Hf1 O4 Sn1 (100) [Pmma] / DFT (r2SCAN) / surface energy: 1.23 J m-2
N3 Ru1 Ta2 (10-10) [P-62m], slab thickness = 17.7 Å / PET-OMAD-S (machine-learned potential) / surface energy: 3.14 J m-2
Bi3 Ca2 Zn2 (10-1) [C2/m], Bi termination above Zn / r²SCAN+rVV10 / surface energy: 0.55 J m-2
zinc-blende BP [F-43m], (331) surface / DFT (r2SCAN) (remark: may be polar) / surface energy: 2.42 J m-2
Au1 Hf1 (112) [P4/mmm] / DFT (r2SCAN) / surface energy: 1.61 J m-2
Bi2 Cu1 K1 S4 (130) [Cmc21], Cu termination above K / DFT (r2SCAN) / surface energy: 0.28 J m-2
Ba2 In1 La1 Se4 (10-1) [P2/m], a half layer of BaIn termination above Se / r²SCAN+rVV10 / surface energy: 0.60 J m-2
Be1 Ge3 Ni8 (012) [Pm], spin-paired calculation / DFT (r2SCAN) / surface energy: 1.85 J m-2